First-principles data

Task: estimate the r²SCAN result for YMg2Co (P-1).
Answer: nearest neighbours (Co–Co) 2.28 Å, nearest neighbours (Mg–Co) 2.62 Å and nearest neighbours (Y–Co) 2.83 Å

Task: estimate the r²SCAN result for K9Eu3Si12O32F2 (P-1).
Answer: nearest neighbours (Si–O) 1.58 Å, nearest neighbours (Eu–O) 2.26 Å, nearest neighbours (K–F) 2.57 Å and nearest neighbours (K–O) 2.75 Å